First-principles data

## I41/amd BaCu2O2(112) on I4/mmm Tb2O2Te(101)
r²SCAN+rVV10 with HSE06 band edges results
remark: 4f levels left out
valence offset (film less substrate): -1.01 eV
conduction offset (film less substrate): -0.19 eV

## Amm2 KNbO3(010) on Pnma CaSnO3(001)
r²SCAN+rVV10 with HSE06 band edges results
valence offset (film less substrate): 0.0607 eV
conduction offset (film less substrate): -0.857 eV

## rhombohedral indium monoselenide (0001) on an argon (111) substrate
r²SCAN+rVV10 with HSE06 band edges results
valence offset (film less substrate): 5.23 eV
conduction offset (film less substrate): -4.06 eV

## F-43m TiPtGe(110) on F-43m InP(110)
r²SCAN+rVV10 with HSE06 band edges results
valence offset (film less substrate): 0.924 eV
conduction offset (film less substrate): 1.05 eV

## I4/mmm Ca4P2O(001) on Fd-3m Ge(100)
r²SCAN+rVV10 with HSE06 band edges results
valence offset (film less substrate): -1.37 eV
conduction offset (film less substrate): -0.00224 eV

## potassium tetrafluoroaluminate (102) on a bismuth niobate (100) substrate
r²SCAN+rVV10 with HSE06 band edges results
valence offset (film less substrate): -2.99 eV
conduction offset (film less substrate): 2.57 eV

## indium nitride (11-20) on a silver aluminum selenide (101) substrate
r²SCAN+rVV10 with HSE06 band edges results
valence offset (film less substrate): -0.176 eV
conduction offset (film less substrate): -1.80 eV

## P3121 Se(10-10) on Pnma BaCu2Se2(101)
r²SCAN+rVV10 with HSE06 band edges results
valence offset (film less substrate): -0.652 eV
conduction offset (film less substrate): -0.766 eV